First-principles data

Formula & Symmetry & Functional & Reflectance at 450 nm [%] & Reflectance at 550 nm [%] & Reflectance at 633 nm [%] & Reflectance at 650 nm [%] \\
\hline
GaBaAsF & P4/nmm & r²SCAN & 38 & 39 & 34 & 32 \\
Y5Bi4P & I4/m & r²SCAN+rVV10 & 39 & 40 & 39 & 39 \\
BiSnSr & Cm & r²SCAN+rVV10 & 54 & 54 & 54 & 55 \\
Sn$_{2}$PdIrLa & P4/nmm & r²SCAN & 45 & 50 & 50 & 51 \\
Pd2CuAl & Fm-3m & r²SCAN & 46 & 57 & 61 & 62 \\
ZrScGe$_{2}$ & Amm2 & r²SCAN & 43 & 47 & 48 & 48 \\
RhNiLa & P-6m2 & r²SCAN & 59 & 59 & 57 & 58 \\
Ir$_{3}$MgB$_{4}$ & Cmcm & r²SCAN & 46 & 44 & 43 & 43 \\
Rh$_{3}$Sc$_{2}$Y & P4/mmm & r²SCAN & 30 & 46 & 54 & 55 \\
TiVIn2 & P4/mmm & r²SCAN & 46 & 51 & 51 & 51 \\
Ir$_{4}$HfLa$_{2}$Ge$_{3}$ & P-4m2 & r²SCAN & 46 & 40 & 42 & 42 \\
Ir$_{2}$EuB$_{2}$ & Fddd & r²SCAN & 39 & 39 & 38 & 38 \\
AuAgPd$_{2}$Sc$_{4}$ & R-3m & r²SCAN & 26 & 35 & 56 & 59 \\
Bi$_{2}$Pt$_{2}$TiMg & I-42d & r²SCAN & 55 & 49 & 49 & 49 \\
TiTaPdAu & P4mm & r²SCAN & 50 & 60 & 59 & 58 \\
SnMn$_{7}$N$_{2}$ & P4/mmm & r²SCAN & 43 & 45 & 49 & 49 \\
NbPdAs2 & Pnma & r²SCAN & 47 & 48 & 50 & 51 \\
Ga$_{5}$Au$_{3}$La$_{2}$ & Ibam & r²SCAN & 50 & 52 & 54 & 54 \\
TiZr$_{4}$SiSb$_{2}$ & I4/mcm & r²SCAN & 39 & 43 & 48 & 50 \\
Mg2IrAg2 & I4/mmm & r²SCAN & 50 & 64 & 72 & 73 \\
MgSc$_{3}$C & P6$_{3}$/mmc & r²SCAN & 38 & 45 & 47 & 46 \\
AlY$_{2}$Ge$_{2}$ & Immm & r²SCAN & 49 & 50 & 51 & 51 \\
TiVMoRh & P4mm & r²SCAN & 56 & 64 & 68 & 69 \\
CuY$_{3}$Te$_{2}$ & C2/m & r²SCAN+rVV10 & 32 & 25 & 27 & 27 \\
IrMoTa$_{2}$ & Fm-3m & r²SCAN & 60 & 62 & 56 & 56 \\
Be$_{2}$Pd$_{3}$Sr & P6/mmm & r²SCAN & 59 & 60 & 59 & 59 \\
La3Cu2Zn2Si4 & Immm & r²SCAN & 50 & 51 & 48 & 48 \\
SnPt$_{2}$Ni$_{2}$Si & P4mm & r²SCAN & 45 & 51 & 55 & 56 \\
La2TiRh4As3 & P-4m2 & r²SCAN & 45 & 46 & 47 & 47 \\
AuY$_{4}$TeSe$_{2}$ & P2/m & r²SCAN+rVV10 & 28 & 36 & 40 & 40 \\
Sn$_{2}$Cu$_{5}$Sc & P4/mmm & r²SCAN & 55 & 60 & 61 & 62 \\
AgMgSrGe$_{2}$ & I-4m2 & r²SCAN & 46 & 45 & 41 & 41 \\